With r2SCAN+rVV10, we obtain for Ba3Sc2Bi4 in C2/m an elastic constant (C11) of 48.5 GPa, an elastic constant (C12) of 18.6 GPa, an elastic constant (C13) of 14.9 GPa, an elastic constant (C22) of 54.7 GPa, an elastic constant (C23) of 22.8 GPa and an elastic constant (C33) of 44.6 GPa.
With MACE-MPA-0 (machine-learned potential), we obtain for a neutral O vacancy defect (Vac_O) (site 5 of 8) in monoclinic Mg5Zn3O8 in Pm, No. 6 (32-atom cell, from the pure elements) a defect formation energy of 7.23 eV.
Calculations on LaFClI in R3m with PET-MAD-S 1.6+D3(BJ) (machine-learned potential) yield a bulk modulus of 27 GPa.
With r2SCAN+rVV10, we obtain for rhombohedral Sn3PS4Cl3 in R3, No. 146 an electron mass (in the ab plane) of 4.4 m_e and an electron mass (along c) of 0.32 m_e.
With CHGNet 0.3.0 (machine-learned potential), we obtain for tetragonal HfTa2WO10 in P4mm, No. 99 (+1.8% shear strain between [110] and [001]) a lowest optical phonon at the zone centre (negative if imaginary) of 23.88 cm⁻¹.
Calculations on an As atom occupying a N lattice site (As_N) (site 1 of 2) in monoclinic Nb3CN2 in P21, No. 4 (1 in 8) with DFT-PBEsol yield a density of states within about 0.4 eV of the Fermi level of 0.378 states/eV per atom.
Calculations on Rb2GeP2 in Ibam with r2SCAN+rVV10 yield an electron density of states mass of 2.5 m_e, an effective density of conduction states at 300 K of 1e+20 per cm³, a distance to the next conduction band of 0.00 eV, a hole mass of 1.1 m_e, a hole density of states mass of 1.3 m_e and an effective density of valence states at 300 K of 3.8e+19 per cm³.
Calculations on tetragonal USi2 in I41/amd, No. 141 with r2SCAN+rVV10 yield a cohesive energy of 5.61 eV per atom.